Calculated properties

Formula  Symmetry  Functional  Result
CdSb  Pbca  PET-MAD-S 1.6 (machine-learned potential)  unit cell volume 468.8 Å³; number of atoms in the cell 16; volume per atom 29.30 Å³
orthorhombic Ga₂PSb  Pmc2₁  DFT-PBEsol  unit cell volume 191.8 Å³; number of formula units Z 2; volume per atom 23.98 Å³
CrMoCN  P3m1  r²SCAN+rVV10  unit cell volume (Z = 1) 36.83 Å³
tetragonal Sr₂GaNbO₆  I4/m  DFT (r2SCAN)  unit cell volume (20 atoms) 245.2 Å³
monoclinic TiNbCN  P2₁/m  OFR2  unit cell volume (Z = 2) 82.76 Å³; volume per atom 10.35 Å³
triclinic C₁₁H₁₀O₄  P1̄  r²SCAN+rVV10  unit cell volume 454.5 Å³; number of atoms in the cell 50; volume per atom 9.090 Å³
rhombohedral CaMg₃Te₄  R3̄m  r²SCAN+rVV10  unit cell volume (hexagonal axes) 658.8 Å³; number of formula units Z 3
orthorhombic Ru₂GeSi  Pmn2₁  MACE-MPA-0 (machine-learned potential)  unit cell volume 115.2 Å³; number of formula units Z 2
Heusler ZrCo₂Sn  Fm3̄m  PET-OMat-S (machine-learned potential)  unit cell volume (Z = 4) 249.7 Å³
tetragonal ZnPdCu₂  P4/mmm  DFT-PBEsol  unit cell volume 50.32 Å³; number of atoms in the cell 4
FeNi4Cu2  C2/m  DFT (r2SCAN)  unit cell volume (14 atoms) 153.3 Å³
monoclinic Sc₃AsS₃  P2₁/m  DFT-PBEsol  unit cell volume 277.1 Å³; number of atoms in the cell 14
orthorhombic LaAgInGa₂  Imm2  DFT-PBEsol  unit cell volume 216.1 Å³; number of atoms in the cell 10
trigonal ordered AlTe₀.₅Se₀.₂₅S₀.₂₅  P31m  DFT (LDA)  unit cell volume (24 atoms) 625.2 Å³; volume per atom 26.05 Å³
rhombohedral ZnMoF₆  R3̄  SevenNet-0 (machine-learned potential)  unit cell volume (hexagonal axes) 358.5 Å³; number of formula units Z 3
rhombohedral ordered Cd₀.₅Mg₀.₅S₀.₅Se₀.₅  R3m  DFT-PBEsol  unit cell volume (hexagonal axes, 12 atoms) 304.0 Å³